First-principles data

[r2SCAN] orthorhombic BaPt₅Si₂ (space group Immm, No. 71): reflectance at 450 nm = 49 %, reflectance at 550 nm = 53 %, reflectance at 633 nm = 56 %, reflectance at 650 nm = 56 %
[r2SCAN] hexagonal K₂Ni₁₂As₇ (space group P6̄, No. 174): mean Bader basin volume V_Bader of K = 15.0 Å^3, mean Bader basin volume V_Bader of Ni = 12.0 Å^3, mean Bader basin volume V_Bader of As = 17.3 Å^3
[r2SCAN+U] Sr4NiO6 (space group R-3c): rate of change of the band gap with pressure = 2.8 meV/GPa, computed band gap volume deformation potential = -0.29 eV, computed V(∂Eg^dir/∂V) = -0.29 eV, bulk modulus (K) = 102 GPa
[r2SCAN+rVV10 with dielectric-dependent hybrid r2SCAN band edges] I-42d AgAlSe2(101) on I-42d CdSnP2(101) (remark: this method missed its lab check): valence band discontinuity ΔEv (positive if higher in AgAlSe₂) = -0.57 eV, conduction band discontinuity ΔEc (positive if higher in AgAlSe₂) = 0.92 eV
[r2SCAN+rVV10] Rb2Hg3Cl8 (space group C2/m): n(Rb 4p) per atom summed over filled states = 6.0, normalized first moment of the occupied Rb 4p projected density of states about the VBM = -8.57 eV, n(Hg 5d) per atom summed over filled states = 9.9, normalized first moment of the occupied Hg 5d projected density of states about the VBM = -5.09 eV, n(Cl 3p) per atom summed over filled states = 5.6, normalized first moment of the occupied Cl 3p projected density of states about the VBM = -1.28 eV
[r2SCAN+rVV10] Ba₂ZnBi₂(011) [Ibam] covered by ZnS(110) [F4̄3m]: W_sep = 0.56 J/m2, shortest film–substrate distance = 2.66 Å, dipole potential step across the interface = 0.41 eV
[r2SCAN+rVV10] Cd(0001) on Al2O3(01−12) (corundum structure) (remark: this method failed a lab check: a work of adhesion's change between two substrates): W_sep = 0.67 J/m2, adhesion work (no more than twice the surface energy of the metal) = 0.67 J/m2, wetting angle = 63 °
[r2SCAN with HSE06 band edges] monoclinic LuNbO₄ (space group P2/c, No. 13), Nb self-interstitial (Nbᵢ): number of unpaired electrons (q = +5) = 0.00, number of unpaired electrons (q = +4) = 1, number of unpaired electrons (q = +3) = 0.00, number of unpaired electrons (q = +2) = 1, number of unpaired electrons (q = +1) = 0.00, number of unpaired electrons (q = 0) = 1
[r2SCAN+rVV10] BaAgSb(101̄0) [P6₃/mmc] covered by HfSiO₄(110) [I4₁/amd]: W_sep = 0.370 J/m2, shortest film–substrate distance = 2.32 Å, dipole potential step across the interface = 0.373 eV
[r2SCAN] hexagonal NbRuGe (space group P6̄m2, No. 187): average DOS within approximately ±0.2 eV of the Fermi level = 0.468 states/eV per atom, mean Fermi velocity ⟨vF⟩ = 6.005 10⁵ m/s
[r2SCAN] monoclinic Cd₂ZnTe₂Se (space group Cm, No. 8): volumetric mass density = 5.64 g cm⁻³, signed distance to the hull of all other phases (positive above) = 31 meV per atom, cohesive energy (E_coh) = 2.41 eV/atom
[r2SCAN] hexagonal Ti₅CuGa₃ (space group P6₃/mcm, No. 193): transport spin polarisation Pt (negative for minority spin) = 0.00 %, ħω_p (minimum over directions) = 1.51 eV, largest principal plasma frequency = 3.14 eV, ρ0λ = 22.7 10⁻¹⁶ Ω m², resistivity–mean free path product along the most favorable axis = 12.1 10⁻¹⁶ Ω m², resistivity–mean free path product along the least favorable axis = 40.8 10⁻¹⁶ Ω m²
[HSE06] LiBC7 (space group Pnma): computed direct gap Eg^dir = 0.61 eV
[r2SCAN] rhombohedral GdRh₃ (space group R3̄m, No. 166): largest atom-resolved magnetic moment = 7.08 μ_B, net magnetization = 1.16 T, magnitude of the spin polarisation of the Fermi-level density of states = 8 %, lowest energy among non-FM spin configurations, referenced to FM = 7 meV per magnetic atom
[r2SCAN] Zr₀.₂₅Y₀.₇₅IrSi (space group Pnma, No. 62), chemically disordered alloy: cell volume per atom = 17.4 Å³/atom
[r2SCAN+U+rVV10] monoclinic Gd₂MoO₆ (remark: the magnetic order is undecided): net magnetic moment μ = 0.00 μB per atom
[r2SCAN+rVV10] rhombohedral LaAg₈Te₆ (space group R3̄, No. 148) (remark: metallic, and in good metals electrons carry most of the heat): Pugh's ductility index (B/G) = 2.60, longitudinal sound velocity vL = 2.59 km s⁻¹, speed of sound (transverse waves) = 1.31 km s⁻¹, mean sound velocity vm = 1.47 km s⁻¹, Debye temperature = 147 K, amorphous limit of the lattice thermal conductivity = 0.33 W/(m K)
[r2SCAN+rVV10] amorphous Hf60Zr40 oxide (remark: a learned potential made the glass; this method failed its lab check; its conductivities tend to be low): κAF(100 K) = 0.425 W/(m K), κAF(150 K) = 0.602 W/(m K), κAF(200 K) = 0.736 W/(m K), κAF(250 K) = 0.832 W/(m K), κAF(400 K) = 0.985 W/(m K), κAF(500 K) = 1.03 W/(m K)
[r2SCAN] tetragonal NaGaGeO₄ (space group I4̄, No. 82): energy separation between the two highest valence bands = 0.10 eV
[r2SCAN + SOC] tetragonal V₃WFe₂ (space group P4/mmm, No. 123): m_orb(Fe) for M ∥ c = 0.046 μ_B
[r2SCAN] tetragonal Mg₂Ir₃PdSn₄ (space group P4̄m2, No. 115): DOS(EF) (with SOC) = 0.40 per eV per atom
[r2SCAN] orthorhombic ZnMn₃S₄ (space group Pmn2₁, No. 31): cell volume per atom = 21.0 Å³/atom
[PBEsol] rhombohedral AlGeTe₂ (space group R3̄m, No. 166) (remark: without LO-TO splitting): ω_max(Γ) = 238 cm^-1
[r2SCAN] triclinic CsZnBP₂O₈ (space group P1̄, No. 2): B a-axis RMS displacement at 298 K = 0.088 Å, r.m.s. amplitude of vibration of boron parallel to the b axis at 298 K = 0.101 Å, √⟨u_c²⟩ of B at 298 K = 0.094 Å, P a-axis RMS displacement at 298 K = 0.090 Å, r.m.s. amplitude of vibration of phosphorus parallel to the b axis at 298 K = 0.094 Å, √⟨u_c²⟩ of P at 298 K = 0.087 Å